{"formula": "Zr₂O₉As₂", "sg": "Cmce, No. 64", "xc": "DFT (r2SCAN)", "electron mass parallel to the a-axis [m₀]": 1.0, "me*[010] [m₀]": 1.2, "electron effective mass me* along the c direction [m₀]": 3.5}
{"formula": "rhabdophane-type NdPO₄", "xc": "DFT (r2SCAN)", "electron eff. mass (ab plane) [m₀]": 0.91, "electron effective mass me* along the c direction [m₀]": 0.82}
{"formula": "Bi₂CeK₃S₆", "sg": "C2/m, No. 12", "xc": "r2SCAN+rVV10", "electron mass parallel to the a-axis [m₀]": 0.79, "me*[010] [m₀]": 0.81, "effective mass of electrons along the ab-plane normal [m₀]": 48}
{"formula": "Ce2Hf2O5S2", "sg": "I4/mmm", "xc": "DFT (r2SCAN)", "electron eff. mass (ab plane) [m₀]": 0.59}
{"formula": "PdTlCsBr₄", "sg": "Pmmm, No. 47", "xc": "r2SCAN+rVV10", "me*[010] [m₀]": 0.55, "electron effective mass me* along the c direction [m₀]": 0.83, "electron mass parallel to the a-axis [m₀]": 8.1}
{"formula": "Mo5O14", "sg": "P-1", "xc": "r2SCAN+U", "electron effective mass along [110] [m₀]": 0.53, "electron effective mass along a direction 12° from [1−10] [m₀]": 12}
{"formula": "MnZn₂Rb₃F₉", "sg": "P-3m1, No. 164", "xc": "r2SCAN+U", "electron eff. mass (ab plane) [m₀]": 0.47, "electron effective mass me* along the c direction [m₀]": 0.49}
{"formula": "Zn₃SbBr₃", "sg": "Pm, No. 6", "xc": "r2SCAN+rVV10", "me*[010] [m₀]": 0.24, "effective electron mass at 3° to the a direction [m₀]": 0.25, "me* at 3° from the ab-plane normal [m₀]": 0.32}
{"formula": "Ca₂GeBr₆", "sg": "P-31m, No. 162", "xc": "r2SCAN+rVV10", "electron eff. mass (ab plane) [m₀]": 1.3, "electron effective mass me* along the c direction [m₀]": 2.1}
{"formula": "Nd₂LiRbSe₄", "sg": "Cmcm, No. 63", "xc": "r2SCAN+rVV10", "electron mass parallel to the a-axis [m₀]": 0.27, "me*[010] [m₀]": 0.73, "electron effective mass me* along the c direction [m₀]": 1.8}
{"formula": "C₁₇H₁₂N₂O", "sg": "P-1, No. 2", "xc": "r2SCAN+rVV10", "effective electron mass at 6° to the a direction [m₀]": 6.8, "electron effective mass at 9° from the c axis [m₀]": 11, "effective mass of electrons (3° from the normal to the a–c plane) [m₀]": 48}
{"formula": "ordered EuI₀.₅Br₁.₅", "sg": "P6₃mc, No. 186", "xc": "r2SCAN+rVV10", "electron eff. mass (ab plane) [m₀]": 0.56, "electron effective mass me* along the c direction [m₀]": 1.6}
{"formula": "C₂₄H₂₀Br₂O₆", "sg": "P-1, No. 2", "xc": "r2SCAN+rVV10", "electron effective mass at 3° from the b axis [m₀]": 2.0, "mn* at 3° to the bc-plane normal [m₀]": 8.1, "me* at 5° from the ab-plane normal [m₀]": 23}
{"formula": "CsNO₃", "sg": "P3₁, No. 144", "xc": "DFT (r2SCAN)", "electron eff. mass (ab plane) [m₀]": 19, "electron effective mass me* along the c direction [m₀]": 5.1}
{"formula": "AlMgF₅", "sg": "C2/c, No. 15", "xc": "DFT (r2SCAN)", "electron effective mass me* along the c direction [m₀]": 0.54, "me*[010] [m₀]": 0.54, "electron effective mass m* parallel to the reciprocal axis a* [m₀]": 0.58}
{"formula": "CsRbSiTeS2", "sg": "C2/m", "xc": "r2SCAN+rVV10", "electron effective mass along a direction 19° from [101] [m₀]": 0.83, "me*[010] [m₀]": 1.1, "electron effective mass along a direction 3° from [10−1] [m₀]": 2.2}
{"formula": "C₁₇H₁₁NO", "sg": "Pc, No. 7", "xc": "r2SCAN+rVV10", "me*[010] [m₀]": 3.5, "electron mass parallel to the a-axis [m₀]": 13, "electron effective mass me* along the c direction [m₀]": 48}
{"formula": "V₂CaBa₂Si₄O₁₄", "sg": "P1, No. 1", "xc": "r2SCAN+U", "electron mass parallel to the a-axis [m₀]": 3.8}
{"formula": "Au₂KCs₃Sb₂", "sg": "Pm, No. 6", "xc": "r2SCAN+rVV10", "me*[010] [m₀]": 0.39, "effective electron mass at 2° to the a direction [m₀]": 0.57, "me* at 2° from the ab-plane normal [m₀]": 0.80}
{"formula": "stannite-type HgCu₂SiTe₄", "xc": "r2SCAN+rVV10", "electron eff. mass (ab plane) [m₀]": 0.13, "electron effective mass me* along the c direction [m₀]": 0.26}
{"formula": "Mo₃ZrNa₂O₁₂", "sg": "C2/c, No. 15", "xc": "DFT (r2SCAN)", "electron effective mass me* along the c direction [m₀]": 2.2, "electron effective mass m* parallel to the reciprocal axis a* [m₀]": 9.2, "me*[010] [m₀]": 20}
{"formula": "VF₅", "sg": "Pnma, No. 62", "xc": "r2SCAN+rVV10", "me*[010] [m₀]": 2.2, "electron mass parallel to the a-axis [m₀]": 10}
{"formula": "IrSr₃O₆", "sg": "R-3, No. 148", "xc": "DFT (r2SCAN)", "electron eff. mass (ab plane) [m₀]": 5.8, "electron effective mass me* along the c direction [m₀]": 6.8}
{"formula": "Th2S3-type Ti₂O₃", "sg": "Pnma, No. 62", "xc": "r2SCAN+U", "electron effective mass me* along the c direction [m₀]": 2.0, "me*[010] [m₀]": 3.3, "electron mass parallel to the a-axis [m₀]": 9.2}
{"formula": "Au₃Rb₇O₂", "sg": "I4/mmm, No. 139", "xc": "DFT (r2SCAN)", "electron eff. mass (ab plane) [m₀]": 0.38, "electron effective mass me* along the c direction [m₀]": 17}
{"formula": "GdSrLiSe₃", "sg": "C2/m, No. 12", "xc": "r2SCAN+rVV10", "me*[010] [m₀]": 0.28, "electron effective mass me* along the c direction [m₀]": 0.40, "electron effective mass m* parallel to the reciprocal axis a* [m₀]": 1.1}
{"formula": "K2WOCl5", "sg": "I4mm", "xc": "r2SCAN+U+rVV10", "electron eff. mass (ab plane) [m₀]": 4.1, "electron effective mass me* along the c direction [m₀]": 2.3}
{"formula": "C₂H₁₀Cl₄CuN₂", "sg": "P2₁/c, No. 14", "xc": "r2SCAN+rVV10", "electron effective mass me* along the c direction [m₀]": 2.0, "me*[010] [m₀]": 2.0}
{"formula": "Cs2CdCrBr6", "sg": "I4/mmm", "xc": "r2SCAN+U+rVV10", "electron eff. mass (ab plane) [m₀]": 0.81, "electron effective mass me* along the c direction [m₀]": 0.30}
{"formula": "Ba2Pt3O8", "sg": "C2/m", "xc": "DFT (r2SCAN)", "me*[010] [m₀]": 2.2, "electron effective mass at 5° from the c axis [m₀]": 4.0, "mn* at 5° to the bc-plane normal [m₀]": 8.3}
{"formula": "Ga₂CoTeO₆", "sg": "C2/c, No. 15", "xc": "r2SCAN+U", "electron effective mass at 20° from the c axis [m₀]": 1.2, "mn* at 20° to the bc-plane normal [m₀]": 2.7, "me*[010] [m₀]": 8.3}
{"formula": "NH₄Ti(C₂O₄)₂·2H₂O", "sg": "P6₄22, No. 181", "xc": "r2SCAN+U+rVV10", "electron eff. mass (ab plane) [m₀]": 5.8}